Computed values

Q: What does r2SCAN give for ZrTi2O6 (Cm)?
A: The electron Fröhlich coupling constant is 3.56, the electron polaron stabilization energy is 308 meV and the ⟨ħω_LO⟩ is 82 meV.

Task: estimate the r2SCAN result for K2CdSnS4 (C2) (+1.6% uniaxial strain along [010], other dimensions held) (remark: without LO-TO splitting).
Answer: ω_max(Γ) 349 cm⁻¹

Q: What does MACE-MPA-0 (machine-learned potential) give for Sc₃AuO₆ (P1̄)?
A: The average volume per atom is 11.9 Å³/atom.

Task: estimate the RS-DDH result for Te incorporated on the Se sublattice (site 7 of 7) in Sn₃GeSSe₇ (P3m1) (1 in 28).
Answer: computed widest DOS gap near the Fermi level EF 0.520 eV and computed ε(lowest unoccupied) − ε(highest occupied) 0.520 eV

Q: What does r2SCAN give for YRh₂GeSi (I4mm)?
A: The 400–700 nm absorption cross section per volume of a sphere in water in the small-particle limit is 20 μm²/μm³ and the 700–1350 nm absorption cross section per volume of a sphere in water in the small-particle limit is 5.2 μm²/μm³.

Q: What does r2SCAN give for Ca₂Pt₃Zn (R3̄m)?
A: The average Bader volume per Ca atom is 12.9 Å^3, the average Bader volume per Pt atom is 23.6 Å^3 and the average Bader volume per Zn atom is 13.5 Å^3.

Task: estimate the DD-RSH-CAM result for an interstitial H atom in wolframite-type GaTaO₄ (P2/c) (remark: further charges may be stable).
Answer: ZPL position for hole capture by a center of charge 0 5.55 eV, Franck–Condon relaxation energy on hole trapping by the 0 charge state 1.25 eV, mean phonon energy ħω for hole capture at q = 0 76 meV, Huang–Rhys factor S (lower bound, hole capture, q = 0) 16.3, classical activation energy for non-radiative capture of a hole by the defect with charge 0 3.71 eV and luminescence band maximum for radiative capture of a hole by the defect with charge 0 4.30 eV

Q: What does r²SCAN+rVV10 give for Ca₂SbSe (C2/m)?
A: The Sb 5s orbital occupancy per atom is 1.8, the band center ε_5s − EF of occupied Sb states is -8.58 eV, the Sb 5p orbital occupancy per atom is 4.4, the band center ε_5p − EF of occupied Sb states is -1.56 eV, the Se 4p orbital occupancy per atom is 5.4 and the band center ε_4p − EF of occupied Se states is -3.07 eV.